First-principles data

LiLu5Ti2O12 [P-1] by r²SCANh => cell volume (Z = 2) 454.8 Å³
BaZrV2O8 [P-3m1] by PET-OMat-S (machine-learned potential) => cell volume 209.5 Å³, number of formula units Z 1, volume per atom 17.46 Å³
BiVO4 [C2] by DFT-r2SCAN => cell volume (Z = 2) 183.8 Å³
Ca2LuY2Co5C5 [P42/mmc] by DFT-r2SCAN => cell volume (30 atoms) 463.5 Å³
KHCl2 [I4/mcm] by DFT-r2SCAN => cell volume 375.2 Å³, number of formula units Z 4
Ru2AlGe [Fm-3m] by DFT-r2SCAN => cell volume 212.3 Å³, number of atoms in the cell 16, volume per atom 13.27 Å³
Ga4PBiSb2 [I-4] by PET-OMat-S (machine-learned potential) => cell volume 452.1 Å³, number of atoms in the cell 16
ZrTa2Si6 [C222] by DFT-PBE => cell volume 275.1 Å³, number of atoms in the cell 18